{"formula": "Al₂AsSb", "sg": "No. 115", "case": "under biaxial strain of +2% in the (001) plane, other dimensions fixed", "xc": "PBE", "lowest optical phonon at the zone centre (negative if imaginary) [cm⁻¹]": 84.96}